| Compound | Space group | Functional | Result |
|---|---|---|---|
| HfNb2O5 | #2 | DFT-r2SCAN | cell volume (Z = 4) 452.8 Å³ |
| Sr3SSe2 | #71 | DFT-PBEsol | cell volume 345.6 Å³; number of formula units Z 2 |
| CsRbAu2O4 | #38 | SevenNet-0 (machine-learned potential) | cell volume 388.5 Å³; number of atoms in the cell 16 |
| CdScSbTe | #160 | PET-OMat-S (machine-learned potential) | cell volume (hexagonal axes) 435.6 Å³; number of atoms in the cell 12 |